DFT results

- La2 Pd3 Si5 (space group Ibam, no. 72): r2SCAN La 5d contribution to N(EF) in states per eV per La atom 0.30, La 4f contribution to N(EF) in states per eV per La atom 0.079, Pd 4d contribution to N(EF) in states per eV per Pd atom 0.15, Si 3p contribution to N(EF) in states per eV per Si atom 0.21
- Ge1 Hf2 Si1 (space group P2_1/m, no. 11): r2SCAN Hf 5d contribution to N(EF) in states per eV per Hf atom 0.27, Ge 4s contribution to N(EF) in states per eV per Ge atom 0.006, Ge 4p contribution to N(EF) in states per eV per Ge atom 0.059, Si 3p contribution to N(EF) in states per eV per Si atom 0.050
- Co2 Ge3 Y3 (space group Cmcm, no. 63): r2SCAN Y 4d contribution to N(EF) in states per eV per Y atom 0.30, Co 3d contribution to N(EF) in states per eV per Co atom 0.51, Ge 4s contribution to N(EF) in states per eV per Ge atom 0.011, Ge 4p contribution to N(EF) in states per eV per Ge atom 0.16
- Bi1 In7 Sn4 (space group C2/m, no. 12): r2SCAN In 5s contribution to N(EF) in states per eV per In atom 0.079, In 5p contribution to N(EF) in states per eV per In atom 0.33, Sn 5s contribution to N(EF) in states per eV per Sn atom 0.057, Sn 5p contribution to N(EF) in states per eV per Sn atom 0.45, Bi 6s contribution to N(EF) in states per eV per Bi atom 0.038, Bi 6p contribution to N(EF) in states per eV per Bi atom 0.44
- Ga1 Mg4 Pt2 Si1 (space group P-6m2, no. 187): r2SCAN Pt 5d contribution to N(EF) in states per eV per Pt atom 0.11, Ga 4s contribution to N(EF) in states per eV per Ga atom 0.041, Ga 4p contribution to N(EF) in states per eV per Ga atom 0.30, Si 3p contribution to N(EF) in states per eV per Si atom 0.28
- Mn1 V3 (space group Pm-3n, no. 223): r2SCAN V 3d contribution to N(EF) in states per eV per V atom 0.86, Mn 3d contribution to N(EF) in states per eV per Mn atom 1.27
- B1 Pt6 Zn2 (space group Fm-3m, no. 225): r2SCAN Pt 5d contribution to N(EF) in states per eV per Pt atom 0.66, Zn 3d contribution to N(EF) in states per eV per Zn atom 0.004, B 2p contribution to N(EF) in states per eV per B atom 0.089
- Pt1 Sc3 Si2 Zn3 (space group P-62m, no. 189): r2SCAN Sc 3d contribution to N(EF) in states per eV per Sc atom 0.66, Pt 5d contribution to N(EF) in states per eV per Pt atom 0.10, Zn 3d contribution to N(EF) in states per eV per Zn atom 0.012, Si 3p contribution to N(EF) in states per eV per Si atom 0.16
- CaMgPtGa2 (space group Imm2): r2SCAN Ca 3d contribution to N(EF) in states per eV per Ca atom 0.47, Pt 5d contribution to N(EF) in states per eV per Pt atom 0.28, Ga 4s contribution to N(EF) in states per eV per Ga atom 0.059, Ga 4p contribution to N(EF) in states per eV per Ga atom 0.63
- In2 Mg3 Pt3 (space group P6_3/mcm, no. 193): r2SCAN Pt 5d contribution to N(EF) in states per eV per Pt atom 0.19, In 5s contribution to N(EF) in states per eV per In atom 0.096, In 5p contribution to N(EF) in states per eV per In atom 0.37
- TaMnRh2 (space group I4/mmm): r2SCAN Ta 5d contribution to N(EF) in states per eV per Ta atom 0.28, Mn 3d contribution to N(EF) in states per eV per Mn atom 0.13, Rh 4d contribution to N(EF) in states per eV per Rh atom 0.14
- MgAu2Zn2 (space group I4/mmm): r2SCAN Au 5d contribution to N(EF) in states per eV per Au atom 0.048, Zn 3d contribution to N(EF) in states per eV per Zn atom 0.006
- Sc2IrGa (space group P4/mmm): r2SCAN Sc 3d contribution to N(EF) in states per eV per Sc atom 0.45, Ir 5d contribution to N(EF) in states per eV per Ir atom 0.78, Ga 4s contribution to N(EF) in states per eV per Ga atom 0.048, Ga 4p contribution to N(EF) in states per eV per Ga atom 0.21
- Rh1 Zn1 Zr6 (space group R-3, no. 148): r2SCAN Zr 4d contribution to N(EF) in states per eV per Zr atom 1.20, Rh 4d contribution to N(EF) in states per eV per Rh atom 0.43, Zn 3d contribution to N(EF) in states per eV per Zn atom 0.030
- Hf2 Ni1 P1 (space group P2_1/m, no. 11): r2SCAN Hf 5d contribution to N(EF) in states per eV per Hf atom 0.67, Ni 3d contribution to N(EF) in states per eV per Ni atom 0.41, P 3p contribution to N(EF) in states per eV per P atom 0.073
- CuTe (space group P-3m1): r2SCAN+rVV10 Cu 3d contribution to N(EF) in states per eV per Cu atom 0.26, Te 5s contribution to N(EF) in states per eV per Te atom 0.008, Te 5p contribution to N(EF) in states per eV per Te atom 0.73
- S3 Sc4 Se1 (space group Pm-3m, no. 221): r2SCAN Sc 3d contribution to N(EF) in states per eV per Sc atom 0.94, Se 4p contribution to N(EF) in states per eV per Se atom 0.065, S 3p contribution to N(EF) in states per eV per S atom 0.068
- orthorhombic SrIrO3: r2SCAN Sr 4d contribution to N(EF) in states per eV per Sr atom 0.042, Ir 5d contribution to N(EF) in states per eV per Ir atom 1.18, O 2p contribution to N(EF) in states per eV per O atom 0.24
- Hf3 In2 Pd4 (space group P-3m1, no. 164): r2SCAN Hf 5d contribution to N(EF) in states per eV per Hf atom 0.66, Pd 4d contribution to N(EF) in states per eV per Pd atom 0.20, In 5s contribution to N(EF) in states per eV per In atom 0.017, In 5p contribution to N(EF) in states per eV per In atom 0.27
- V2 W3 (space group P-1, no. 2): r2SCAN V 3d contribution to N(EF) in states per eV per V atom 0.72, W 5d contribution to N(EF) in states per eV per W atom 0.28
- Au1 La3 N1 (space group Cmcm, no. 63): r2SCAN+rVV10 La 5d contribution to N(EF) in states per eV per La atom 0.88, La 4f contribution to N(EF) in states per eV per La atom 0.10, Au 5d contribution to N(EF) in states per eV per Au atom 0.059, N 2p contribution to N(EF) in states per eV per N atom 0.12
- La1 Pt2 Sb2 (space group P4/nmm, no. 129): r2SCAN La 5d contribution to N(EF) in states per eV per La atom 0.39, La 4f contribution to N(EF) in states per eV per La atom 0.081, Pt 5d contribution to N(EF) in states per eV per Pt atom 0.20, Sb 5s contribution to N(EF) in states per eV per Sb atom 0.026, Sb 5p contribution to N(EF) in states per eV per Sb atom 0.22
- Au8 Ge2 In3 (space group C2/m, no. 12): r2SCAN Au 5d contribution to N(EF) in states per eV per Au atom 0.080, In 5s contribution to N(EF) in states per eV per In atom 0.14, In 5p contribution to N(EF) in states per eV per In atom 0.32, Ge 4s contribution to N(EF) in states per eV per Ge atom 0.062, Ge 4p contribution to N(EF) in states per eV per Ge atom 0.39
- La3RhSn3Ge2 (space group P-62m): r2SCAN La 5d contribution to N(EF) in states per eV per La atom 0.77, La 4f contribution to N(EF) in states per eV per La atom 0.11, Rh 4d contribution to N(EF) in states per eV per Rh atom 1.12, Sn 5s contribution to N(EF) in states per eV per Sn atom 0.14, Sn 5p contribution to N(EF) in states per eV per Sn atom 0.33, Ge 4s contribution to N(EF) in states per eV per Ge atom 0.048